At the r²SCAN level, Ca4S3Se [P4/mmm] (at 1 GPa) (remark: without LO-TO splitting) shows a highest zone-center phonon frequency of 290 cm⁻¹.
At the r²SCAN level, Sr3Ni2Zn2P4 [P-3m1] (remark: metallic, and in good metals electrons carry most of the heat) shows a bulk over shear modulus of 1.67, a longitudinal sound speed of 5.41 km/s, a transverse sound speed of 3.12 km/s, a mean sound speed of 3.47 km/s, a Debye temperature of 380 K and a minimum lattice thermal conductivity of 0.88 W/(m K).